Calculated properties

Compound; Space group; Case; Method; Remark; Result
orthorhombic Rb2PtSe2; Immm; absolute temperature 600 K; r2SCAN+rVV10; -; "force from third-order IFCs as % of that from second-order IFCs at classical thermal displacements 29; percent 4-phonon contribution to τ⁻¹ of heat-carrying phonons 19; percent of lattice heat conduction due to interband phonon tunneling 7"
monoclinic C10H6O6; C2/c; -; r2SCAN+rVV10; -; "hole eff. mass (15° from c) 1.9 m_e; hole mass 15° off the bc-plane normal 9.8 m_e; mh* along b 36 m_e"
Mg4NiPt15; P4/mmm; -; DFT (r2SCAN); -; calculated E_gap with SO coupling 0.00 eV
Ba3GeO5; P4/ncc; (001) surface, ending in half a plane of Ba over O, from the bulk band edges; hybrid DFT (HSE06); -; surface ionisation energy 2.53 eV
hexagonal ZrTa2; P63/mmc; -; DFT (r2SCAN); -; "Zr 4d orbital occupancy per atom 3.0; centre of gravity of the occupied Zr 4d states with respect to the Fermi energy -1.11 eV; Ta 5d orbital occupancy per atom 4.1; centre of gravity of the occupied Ta 5d states with respect to the Fermi energy -1.49 eV"
monoclinic zirconium(IV) molybdate; C2/c; p-type carriers; HSE06 + SOC; -; "absolute Seebeck coefficient S(T = 300 K) at doping level N = 1e+18 cm⁻³ 700 μV/K; absolute Seebeck coefficient S(T = 300 K) at doping level N = 1e+19 cm⁻³ 502 μV/K; absolute Seebeck coefficient S(T = 300 K) at doping level N = 1e+20 cm⁻³ 310 μV/K; absolute Seebeck coefficient S(T = 300 K) at doping level N = 1e+21 cm⁻³ 143 μV/K"
orthorhombic K5AuO2I2; Pbam; -; r2SCAN+rVV10; -; "average Bader volume of K 20.5 Å3; average Bader volume of Au 30.6 Å3; average Bader volume of O 17.7 Å3; average Bader volume of I 51.2 Å3"
monoclinic KCoIrCl6; C2; -; r2SCAN+U+rVV10 shifted to the HSE06 gap; -; "threshold energy for direct absorption of 1 per micrometer 3.58 eV; calculated onset energy in excess of the band gap Eg 0.09 eV; threshold energy for direct absorption of 10 per micrometer 4.05 eV; linear absorption coefficient (direct transitions, 589 nm) 0.00 per μm; ideal PCE at 0.5 μm absorber thickness (direct transitions only) 0.9 %"
monoclinic InHOSe; P21/m; -; DFT (r2SCAN); -; calculated minimum direct band gap 1.309 eV
cubic AgS2; Pa-3; -; hybrid DFT (HSE06); -; calculated band-gap energy 0.00 eV
ZnTe(111)B/rhombohedral Ga2O3(0001); -; -; r2SCAN+rVV10; -; "ideal work of separation (W_sep) 1.09 J/m2; shortest film–substrate distance 1.98 Å; interface dipole potential 0.04 eV"
LaMo6S8; R-3; -; DFT (r2SCAN); -; "La 5d PDOS at EF (states/eV/La atom) 0.15; La 4f PDOS at EF (states/eV/La atom) 0.068; Mo 4d PDOS at EF (states/eV/Mo atom) 0.78; S 3p PDOS at EF (states/eV/S atom) 0.21"
Ga2O3; Pbcn; Cr on Ga's site, in the growth that favours it most; r2SCAN with HSE06 band edges; -; E_f(q = +3, EF = E_VBM) -3.48 eV
monoclinic AgHfGeO5; C2/c; -; DFT (r2SCAN); -; magnitude of the spin contribution to the silver magnetic moment in the presence of SOC 0.43 μB
orthorhombic Sr2CuGe3; Fmmm; -; DFT (r2SCAN); -; electron-phonon resistivity at 300 K 56.0 μΩ cm
rhombohedral magnesium hafnate (MgHfO3); R3c; -; r2SCAN shifted to the HSE06 gap; -; "threshold energy for direct absorption of 1 per micrometer 6.95 eV; calculated onset energy in excess of the band gap Eg 0.02 eV; threshold energy for direct absorption of 10 per micrometer 7.09 eV; linear absorption coefficient (direct transitions, 589 nm) 0.00 per μm; ideal PCE at 0.5 μm absorber thickness (direct transitions only) 0.0 %"
monoclinic Rb2TcCl4F2; C2/m; -; r2SCAN+rVV10; -; "mh* along a 3.0 m_e; mh* along b 7.7 m_e"
VCuIn2; P4/mmm; -; PBEsol+DMFT; -; "largest screened d-shell local moment in the paramagnetic phase 1.181 μB; largest instantaneous d-electron local moment 2.312 μB; m*/m_band 2.101"
orthorhombic TiNb2; Cmcm; -; hybrid DFT (HSE06); -; calculated band-gap energy 0.00 eV
skutterudite Co2Ge3S3; -; -; DFT (r2SCAN); -; band center ε_3p − E_VBM of occupied S states -4.55 eV
monoclinic La4IrTe2Se; P2/m; -; r2SCAN+rVV10; -; "Vzz at the Se nucleus 0.81 ×10²¹ V/m²; selenium electric field gradient (EFG) asymmetry parameter 0.40"
monoclinic HgSbI; C2/m; -; r2SCAN+rVV10; -; "Hg 5d orbital occupancy per atom 9.9; band center ε_5d − E_VBM of occupied Hg states -6.90 eV; Sb 5s orbital occupancy per atom 1.9; band center ε_5s − E_VBM of occupied Sb states -8.63 eV; Sb 5p orbital occupancy per atom 3.3; band center ε_5p − E_VBM of occupied Sb states -2.31 eV"
rhombohedral LaFAt2; R3m; two-dimensional crystal, N = 2 layers; HSE06+D3; -; cleavage energy 0.17 J/m2
Fe3(SO4)2(OH)5·2H2O; P1; -; hybrid DFT (HSE06); -; calculated band-gap energy 3.72 eV
trigonal Rh5Pd; P-3m1; -; DFT (r2SCAN); -; average volume per atom 14.0 A^3/atom
monoclinic Ba3In2P4; C2/c; missing indium atom; r2SCAN+rVV10 with HSE06 band edges; further charges may be stable; "(+3/+1) transition level above the valence band 0.24 eV; (+3/+1) transition level below the conduction band 1.58 eV; (+1/-1) transition level above the valence band 0.75 eV; (+1/-1) transition level below the conduction band 1.07 eV; (-1/-3) transition level above the valence band 1.03 eV; (-1/-3) transition level below the conduction band 0.79 eV"
MgRh4Sn3; I4/mmm; -; DFT (r2SCAN); -; "average Bader volume of Mg 5.3 Å3; average Bader volume of Rh 19.0 Å3; average Bader volume of Sn 16.3 Å3"
MnP-type nickel monogermanide; -; -; r2SCAN-L; -; "density ρ 8.04 g cm⁻³; DOS(EF) 0.31 per eV per atom"
trigonal Ga3AlAsSb3; P3m1; uniaxial strain ∥ [11-20]: -3%, transverse dimensions constant; DFT (PBEsol); without LO-TO splitting; highest phonon wavenumber at q = 0 (without LO–TO splitting) 336 1/cm
rhombohedral RbIn(SeO4)2; R-3; absolute temperature 300 K; DFT (r2SCAN); -; lattice thermal conductivity along [001] 0.66 W/mK
Ac2ZnTiO6; P4mm; -; DFT (r2SCAN); -; energy separation between the two highest valence bands 0.93 eV
NH4Li(H2PO4)2; P21/c; -; r2SCAN+rVV10; -; calculated band-gap energy 6.22 eV